Within r²SCAN+rVV10, CaS$_{12}$Sb$_{4}$Y$_{3}$ (Pm) is found to have a calculated band gap of 0.00 eV.

Al$_{7}$As$_{5}$P$_{2}$ (R3m) (same cell size and shape as Ga$_{7}$P$_{2}$As$_{5}$) was studied in HSE06, where its calculated band gap equals 2.06 eV.

AgCl$_{4}$H$_{2}$ (P$\bar{1}$) was studied in r²SCAN+rVV10, where its calculated band gap equals 0.60 eV.

C$_{4}$GePb$_{2}$Si$_{2}$Sn (P1) was studied in r²SCANh, where its calculated band gap equals 1.26 eV.